DFT (r2SCAN) gives TiAg2CaF8 in No. 10 an electron density-of-states effective mass of 17 m₀, a N_C (300 K) of 1.7e+21 cm^-3, an energy difference between the first and second conduction bands of 0.11 eV, a hole effective mass m_h* of 8.3 m₀, a m_h* (DOS) of 11 m₀ and a N_V (300 K) of 9.3e+20 cm^-3.
r²SCAN+U gives MnIn2VCl6 in P-1 an electron density-of-states effective mass of 0.68 m₀, a N_C (300 K) of 1.4e+19 cm^-3, a gap to the next-higher conduction band in the same spin channel of 0.14 eV, a spin splitting between the conduction band edges of 0.18 eV, a hole effective mass m_h* of 4.3 m₀ and a m_h* (DOS) of 4.7 m₀.
r²SCAN+U gives NpCr2Ba3O9 in No. 164 an electron density-of-states effective mass of 26 m₀, a N_C (300 K) of 3.4e+21 cm^-3, a gap to the next-higher conduction band in the same spin channel of 0.00 eV, a hole effective mass m_h* of 5.3 m₀, a m_h* (DOS) of 8.6 m₀ and a N_V (300 K) of 6.4e+20 cm^-3.
DFT (r2SCAN) gives Al2CdSe4 in No. 227 an electron density-of-states effective mass of 0.12 m₀, a N_C (300 K) of 1.1e+18 cm^-3, an energy difference between the first and second conduction bands of 0.16 eV, a hole effective mass m_h* of 0.64 m₀, a m_h* (DOS) of 5.2 m₀ and a N_V (300 K) of 3e+20 cm^-3.